Simulation summary

HSE06+SOC run on LaAuSb2 (space group P4/nmm), holes in the valence band finished: Seebeck coefficient at 900 K (doping 1e+21 per cm³) = -34 μV/K
r2SCAN+SOC run on ordered Hg0.5Cd0.5O (space group C2/m), holes in the valence band (remark: The undoped crystal's own electrons and holes change the coefficient by 10 μV/K or more up to 10¹⁸ per cm³ at 900 K, and the second set's often at heavier doping and lower temperature too. Those values hang on the gap, and on giving electrons and holes the same relaxation time. r2SCAN usually makes a gap too narrow. HSE06 gives these bands a gap of 1.97 eV) finished: Seebeck coefficient at 900 K (doping 1e+18 per cm³) = 416 μV/K, Seebeck coefficient at 900 K (doping 1e+19 per cm³) = 635 μV/K, Seebeck coefficient at 900 K (doping 1e+20 per cm³) = 444 μV/K, Seebeck coefficient at 900 K (doping 1e+21 per cm³) = 247 μV/K
HSE06+SOC run on Ag5ScF8 (space group C2), electron carriers finished: Seebeck coefficient at 900 K (doping 1e+18 per cm³) = -557 μV/K, Seebeck coefficient at 900 K (doping 1e+19 per cm³) = -360 μV/K, Seebeck coefficient at 900 K (doping 1e+20 per cm³) = -174 μV/K
r2SCAN+SOC run on AgCu2SbS4 (space group I-42m), electron carriers (remark: The undoped crystal's own electrons and holes change the coefficient by 10 μV/K or more up to 10¹⁸ per cm³ at 300 K, up to 10¹⁹ at 600 K and up to 10²⁰ at 900 K, and the second set's often at heavier doping and lower temperature too. Those values hang on the gap, and on giving electrons and holes the same relaxation time. r2SCAN usually makes a gap too narrow. HSE06 gives these bands a gap of 0.72 eV) finished: Seebeck coefficient at 900 K (doping 1e+18 per cm³) = -9 μV/K, Seebeck coefficient at 900 K (doping 1e+19 per cm³) = -30 μV/K, Seebeck coefficient at 900 K (doping 1e+20 per cm³) = -136 μV/K, Seebeck coefficient at 900 K (doping 1e+21 per cm³) = -99 μV/K
r2SCAN+SOC run on Sr3GeS4 (space group Pmn2_1), electron carriers finished: Seebeck coefficient at 900 K (doping 1e+18 per cm³) = -631 μV/K, Seebeck coefficient at 900 K (doping 1e+19 per cm³) = -433 μV/K, Seebeck coefficient at 900 K (doping 1e+20 per cm³) = -242 μV/K, Seebeck coefficient at 900 K (doping 1e+21 per cm³) = -109 μV/K
r2SCAN+SOC run on RbErO2 (space group R-3m), holes in the valence band finished: Seebeck coefficient at 900 K (doping 1e+18 per cm³) = 888 μV/K, Seebeck coefficient at 900 K (doping 1e+19 per cm³) = 690 μV/K, Seebeck coefficient at 900 K (doping 1e+20 per cm³) = 492 μV/K, Seebeck coefficient at 900 K (doping 1e+21 per cm³) = 296 μV/K
r2SCAN+SOC run on InSiS3 (space group P-31m), electron carriers finished: Seebeck coefficient at 900 K (doping 1e+18 per cm³) = -503 μV/K, Seebeck coefficient at 900 K (doping 1e+19 per cm³) = -313 μV/K, Seebeck coefficient at 900 K (doping 1e+20 per cm³) = -181 μV/K, Seebeck coefficient at 900 K (doping 1e+21 per cm³) = -104 μV/K
HSE06+SOC run on ZnAuF5 (space group P-1), electrons finished: Seebeck coefficient at 900 K (doping 1e+18 per cm³) = -805 μV/K, Seebeck coefficient at 900 K (doping 1e+19 per cm³) = -607 μV/K, Seebeck coefficient at 900 K (doping 1e+20 per cm³) = -408 μV/K, Seebeck coefficient at 900 K (doping 1e+21 per cm³) = -212 μV/K
r2SCAN+SOC run on Na6Ge2S7 (space group C2/c), holes in the valence band (remark: The holes are so heavy that they may hop rather than move in bands, which the calculation assumes) finished: Seebeck coefficient at 900 K (doping 1e+18 per cm³) = 818 μV/K, Seebeck coefficient at 900 K (doping 1e+19 per cm³) = 620 μV/K, Seebeck coefficient at 900 K (doping 1e+20 per cm³) = 422 μV/K, Seebeck coefficient at 900 K (doping 1e+21 per cm³) = 225 μV/K
HSE06+SOC run on ordered Hg0.5Zn0.5S (space group Pmn2_1), electron carriers finished: Seebeck coefficient at 900 K (doping 1e+18 per cm³) = -398 μV/K, Seebeck coefficient at 900 K (doping 1e+19 per cm³) = -210 μV/K, Seebeck coefficient at 900 K (doping 1e+20 per cm³) = -75 μV/K
r2SCAN+SOC run on SiO2 (space group Cc), electrons finished: Seebeck coefficient at 900 K (doping 1e+18 per cm³) = -561 μV/K, Seebeck coefficient at 900 K (doping 1e+19 per cm³) = -364 μV/K, Seebeck coefficient at 900 K (doping 1e+20 per cm³) = -178 μV/K
HSE06+SOC run on Ba3InB9O18 (space group P6_3/m), electron carriers finished: Seebeck coefficient at 900 K (doping 1e+18 per cm³) = -559 μV/K, Seebeck coefficient at 900 K (doping 1e+19 per cm³) = -362 μV/K, Seebeck coefficient at 900 K (doping 1e+20 per cm³) = -172 μV/K
HSE06+SOC run on BaSc2Si3O10 (space group P21/m), holes (remark: The holes are so heavy that they may hop rather than move in bands, which the calculation assumes) finished: Seebeck coefficient at 900 K (doping 1e+18 per cm³) = 816 μV/K, Seebeck coefficient at 900 K (doping 1e+19 per cm³) = 617 μV/K, Seebeck coefficient at 900 K (doping 1e+20 per cm³) = 419 μV/K, Seebeck coefficient at 900 K (doping 1e+21 per cm³) = 222 μV/K
HSE06+SOC run on Ca3In2As4 (space group Pnnm), holes finished: Seebeck coefficient at 900 K (doping 1e+18 per cm³) = 499 μV/K, Seebeck coefficient at 900 K (doping 1e+19 per cm³) = 331 μV/K, Seebeck coefficient at 900 K (doping 1e+20 per cm³) = 168 μV/K, Seebeck coefficient at 900 K (doping 1e+21 per cm³) = 76 μV/K
r2SCAN+SOC run on Na2Te2O7 (space group Imma), holes in the valence band (remark: The holes are so heavy that they may hop rather than move in bands, which the calculation assumes) finished: Seebeck coefficient at 900 K (doping 1e+18 per cm³) = 817 μV/K, Seebeck coefficient at 900 K (doping 1e+19 per cm³) = 624 μV/K, Seebeck coefficient at 900 K (doping 1e+20 per cm³) = 426 μV/K, Seebeck coefficient at 900 K (doping 1e+21 per cm³) = 226 μV/K
HSE06+SOC run on LiMg2Ga (space group Fm-3m), holes finished: Seebeck coefficient at 900 K (doping 1e+18 per cm³) = -6 μV/K, Seebeck coefficient at 900 K (doping 1e+19 per cm³) = -6 μV/K, Seebeck coefficient at 900 K (doping 1e+20 per cm³) = -5 μV/K, Seebeck coefficient at 900 K (doping 1e+21 per cm³) = 7 μV/K
HSE06+SOC run on Ti3Ni4Bi2Sb2 (space group I-42m), holes in the valence band finished: Seebeck coefficient at 900 K (doping 1e+18 per cm³) = -4 μV/K, Seebeck coefficient at 900 K (doping 1e+19 per cm³) = 286 μV/K, Seebeck coefficient at 900 K (doping 1e+20 per cm³) = 296 μV/K, Seebeck coefficient at 900 K (doping 1e+21 per cm³) = 135 μV/K
r2SCAN+SOC run on RbNdSe2 (space group R-3m), holes in the valence band finished: Seebeck coefficient at 900 K (doping 1e+18 per cm³) = 656 μV/K, Seebeck coefficient at 900 K (doping 1e+19 per cm³) = 459 μV/K, Seebeck coefficient at 900 K (doping 1e+20 per cm³) = 270 μV/K, Seebeck coefficient at 900 K (doping 1e+21 per cm³) = 130 μV/K
r2SCAN+SOC run on Ba2MgGe2O7 (space group P-42_1m), electron carriers finished: Seebeck coefficient at 900 K (doping 1e+18 per cm³) = -526 μV/K, Seebeck coefficient at 900 K (doping 1e+19 per cm³) = -330 μV/K, Seebeck coefficient at 900 K (doping 1e+20 per cm³) = -150 μV/K
HSE06+SOC run on Sr6HfO8 (space group Fm-3m), holes in the valence band finished: Seebeck coefficient at 900 K (doping 1e+18 per cm³) = 882 μV/K, Seebeck coefficient at 900 K (doping 1e+19 per cm³) = 684 μV/K, Seebeck coefficient at 900 K (doping 1e+20 per cm³) = 486 μV/K, Seebeck coefficient at 900 K (doping 1e+21 per cm³) = 288 μV/K
r2SCAN+SOC run on pyrochlore terbium titanate, electron carriers finished: Seebeck coefficient at 900 K (doping 1e+18 per cm³) = -822 μV/K, Seebeck coefficient at 900 K (doping 1e+19 per cm³) = -624 μV/K, Seebeck coefficient at 900 K (doping 1e+20 per cm³) = -428 μV/K, Seebeck coefficient at 900 K (doping 1e+21 per cm³) = -244 μV/K
r2SCAN+SOC run on GeTeSe (space group Immm), holes in the valence band (remark: The undoped crystal's own electrons and holes change the coefficient by 10 μV/K or more up to 10²¹ per cm³ at 300 K, up to 10²¹ at 600 K and up to 10²¹ at 900 K, and the second set's often at heavier doping and lower temperature too. Those values hang on the overlap, and on giving electrons and holes the same relaxation time. r2SCAN can close a real gap) finished: Seebeck coefficient at 900 K (doping 1e+18 per cm³) = 4 μV/K, Seebeck coefficient at 900 K (doping 1e+19 per cm³) = 4 μV/K, Seebeck coefficient at 900 K (doping 1e+20 per cm³) = 7 μV/K, Seebeck coefficient at 900 K (doping 1e+21 per cm³) = 30 μV/K
r2SCAN+SOC run on NaAlP2S6 (space group Fdd2), electrons finished: Seebeck coefficient at 900 K (doping 1e+18 per cm³) = -659 μV/K, Seebeck coefficient at 900 K (doping 1e+19 per cm³) = -461 μV/K, Seebeck coefficient at 900 K (doping 1e+20 per cm³) = -264 μV/K, Seebeck coefficient at 900 K (doping 1e+21 per cm³) = -79 μV/K
r2SCAN+SOC run on Li2ZrTeO6 (space group R3), holes in the valence band finished: Seebeck coefficient at 900 K (doping 1e+18 per cm³) = 901 μV/K, Seebeck coefficient at 900 K (doping 1e+19 per cm³) = 702 μV/K, Seebeck coefficient at 900 K (doping 1e+20 per cm³) = 504 μV/K, Seebeck coefficient at 900 K (doping 1e+21 per cm³) = 307 μV/K